DFT results

- HfWO₅ in I4mm: PBEsol unit cell volume (14 atoms) 268.5 Å³